Simulation summary

Crystal	Symmetry	Theory	Inelastic lifetime τ of 2 eV electrons from PBEsol-based G0W0 [fs]	Electron inelastic mean free path at 2 eV (G0W0 on top of PBEsol) [nm]	Electron inelastic mean free path at 5 eV (G0W0 on top of PBEsol) [nm]	G0W0/PBEsol hot-hole lifetime at 2 eV [fs]	Hole inelastic mean free path at 2 eV (G0W0 on top of PBEsol) [nm]	Majority/minority spin ratio of the hot-electron mean free path at 2 eV from one-shot GW on top of PBEsol
MnNb3S6	P6322	G0W0@PBEsol	5.4	0.8	0.7	5.3	0.9	2.28